Crystal, Space group, System, Functional, Result, experimental value
InPt₃Ca₂Si₄, #115, -, r2SCAN, permittivity at 633 nm (ε1) -5.2; permittivity at 633 nm (ε2) 11, -
Ga₆Co₅, #71, -, r2SCAN, elastic constant (C11) 281 GPa; elastic constant (C12) 114 GPa; elastic constant (C13) 60.4 GPa; elastic constant (C22) 245 GPa; elastic constant (C23) 114 GPa; elastic constant (C33) 273 GPa, -
UCs₄O₅, #87, -, r2SCAN shifted to the HSE06 gap, refractive index at 589 nm (across c) 1.88; refractive index at 589 nm (along c) 1.87, -
CuRhGe₂, #26, -, r2SCAN, nearest neighbours (Rh–Ge) 2.42 Å; nearest neighbours (Cu–Ge) 2.46 Å, -
ReUB₄, #55, -, r2SCAN, field gradient Vzz (Re) 5.12 ×10²¹ V/m²; field gradient's asymmetry (Re) 0.72; quadrupole coupling size (Re) 240 MHz; highest NQR line (Re) 66.6 MHz, -
ZrSnSiGeO₇, #1, -, MACE-MPA-0 (machine-learned potential), bulk modulus 98 GPa, -
CF on WS2, -, -, r2SCAN+rVV10, binding energy 15.7 meV/Å²; spacing 3.02 Å, -
Al₂Ag, #129, -, r2SCAN, colour CIELAB (L*) 94; colour CIELAB (a*) -1; colour CIELAB (b*) -2; colour CIELAB (C*) 3, -
Ni₂LaB₂C, #139, -, PBEsol, lowest optical phonon at the zone centre (negative if imaginary) 142.4 cm⁻¹, -
ilmenite-type MgSiO₃, -, -, DD-RSH-CAM, calculated band gap 10.24 eV, "MgSiO3 (enstatite, Pbca): band gap = 8.8 eV (300 K, normal-incidence specular reflectance)"
Al₂PtHf₂, #127, -, r2SCAN, volume 17.7 Å³/atom, -
Sr2RhTeO6, C2/m, -, r2SCAN, "electrons per atom (filled shells, Rh 4d) 7.6; band centre from the valence band top (filled shells, Rh 4d) -1.82 eV; electrons per atom (filled shells, Te 5s) 0.8; band centre from the valence band top (filled shells, Te 5s) -10.77 eV; electrons per atom (filled shells, Te 5p) 1.3; band centre from the valence band top (filled shells, Te 5p) -6.75 eV", -
TlBSe₄, #15, -, r2SCAN+rVV10, calculated least direct gap 1.63 eV; calculated band gap with spin-orbit coupling 1.28 eV, -
Ag₄Y, #87, -, r2SCAN, width of hyperbolic range 0.00 eV; mean interband ε2 from 800 to 2500 nm 27, -
TlKTe, #62, -, r2SCAN+rVV10, energy above hull 10 meV/atom; cohesive energy 2.70 eV/atom; density 5.57 g/cm³; formation energy with spin-orbit coupling -0.744 eV/atom, -
CdHoCsTe₃, #63, T/K = 300, r2SCAN+rVV10, median free path (heat carriers) 16 nm; median speed (heat carriers) 1.3 km/s; median lifetime (heat carriers) 12 ps, -
PuCaCs₂Cl₆, #225, -, r2SCAN+U, other spins edge below the valence band top 4.97 eV; other spins edge above the conduction band bottom 0.13 eV, -
C₇H₇KO₆S, #2, "(1 0 0)-oriented surface, outermost layer H₂O₂, subsurface 2 H", r2SCAN+rVV10, surface energy 0.20 J/m2, -
In₄Se₃S, #186, "neutral missing Se atom, Wyckoff 2b, x = 1/3, y = 2/3, z = 0.96, under selenium-rich conditions", r2SCAN+rVV10, unrelaxed formation energy 2.98 eV; change of net moment 0.0 μB, -
K3PtP2, C2/c, -, r2SCAN+rVV10, interband ε2 (3 eV) 5.9; interband ε2 (5 eV) 4.6, -
delafossite LaCuO2, R-3m, +1% uniaxial strain along [11-20], LDA, lowest optical phonon at the zone centre (negative if imaginary) 117.1 cm⁻¹, -
CoMn₃V₂Si₂, #160, -, PBEsol, density of states within about 0.2 eV of the Fermi level 0.369 states/eV per atom; shear modulus (Hill average) 147.0 GPa; Young's modulus (Hill average) 373.3 GPa; elastic constant C11 466.4 GPa; elastic constant C12 173.8 GPa; elastic constant C13 170.4 GPa, -
Tl4USe4, C2/m, -, HSE06, calculated band gap 1.71 eV, -
UHTe, #187, -, "Meep, on r2SCAN", wire-grid extinction ratio at 365 nm 18.9 dB; wire-grid transmittance at 365 nm 71 %, -